Li2Zn2PSb (space group R3m, No. 160) / DFT (PBEsol) / unit cell volume (hexagonal axes): 323.4 Å³ / number of formula units Z: 3 / volume per atom: 17.96 Å³
MnFe5Ni6 (space group P4/mmm, No. 123) / MACE-MPA-0 (machine-learned potential) / unit-cell volume (12 atoms): 137.2 Å³
LaBi10CuTa4O28 (space group P1, No. 1) / HSEsol / volume of the conventional unit cell (44 atoms): 624.8 Å³
Ag2CuAl2 (space group R3m, No. 160) / EAM (force field) / conventional cell volume (hexagonal axes): 239.5 Å³ / number of formula units Z: 3 / volume per atom: 15.96 Å³
La2HfPt4Si3 (space group P-4m2, No. 115) / DFT (r2SCAN) / unit-cell volume (Z = 1): 193.0 Å³
LN-type ZnSnO3 / PET-MAD-S 1.6 (machine-learned potential) / unit cell volume (hexagonal axes, Z = 6): 337.9 Å³
AgRu2Al3In (space group Amm2, No. 38) / DFT (PBEsol) / cell volume (28 atoms): 428.4 Å³
Pb2MoWO8 (space group I-4, No. 82) / PET-OMAD-S (machine-learned potential) / unit cell volume: 354.9 Å³ / number of formula units Z: 2